Calculated properties

r2SCAN run on K2SnPbF6 in Pm finished: average nearest-neighbor distance around Pb (CN = 4) = 2.228 Å